First-principles data

Q: What does BLYP give for Na2Be4(B2O5)(BO3)2 (space group P1)?
A: The unit cell volume (168 atoms) is 1690 Å³.

Task: estimate the r2SCAN meta-GGA result for TaPd5 (space group C2/m).
Answer: unit cell volume 181.5 Å³ and number of atoms in the cell 12

Q: What does GGA-PBE give for MgZnO2 (space group R3m)?
A: The cell volume V (hexagonal axes, 12 atoms) is 146.9 Å³ and the volume per atom is 12.25 Å³.

Q: What does PBE+U give for Eu3Y2Bi3 (space group P63/mcm)?
A: The volume of the conventional unit cell (16 atoms) is 536.2 Å³.

Task: estimate the PET-OMat-S (machine-learned potential) result for ScYAl2N4 (space group R3m).
Answer: volume of the conventional unit cell (hexagonal axes) 258.1 Å³ and number of formula units Z 3

Q: What does optB88-vdW give for HfZr2Ir6Pt3 (space group C2/m)?
A: The volume of the conventional unit cell is 383.0 Å³ and the number of formula units Z is 2.

Q: What does MACE-MPA-0 (machine-learned potential) give for CoAuTl2Al2 (space group R-3m)?
A: The unit-cell volume (hexagonal axes, Z = 3) is 386.5 Å³.

Q: What does r2SCAN meta-GGA give for InI (space group F-43m)?
A: The volume of the unit cell (Z = 4) is 481.6 Å³.

Q: What does GGA-PBEsol give for NiSi2 (space group Fm-3m)?
A: The conventional cell volume is 156.7 Å³, the number of atoms in the cell is 12 and the volume per atom is 13.06 Å³.

Q: What does r2SCAN meta-GGA give for FeSiB (space group C2/m)?
A: The unit cell volume (12 atoms) is 119.9 Å³ and the volume per atom is 9.990 Å³.

Task: estimate the GGA-PBEsol result for In2Al2NSb3 (space group P3m1).
Answer: unit cell volume (8 atoms) 213.9 Å³ and volume per atom 26.74 Å³

Task: estimate the HSE06 hybrid DFT result for ScTe2 (space group C2/m).
Answer: unit cell volume 324.3 Å³ and number of atoms in the cell 12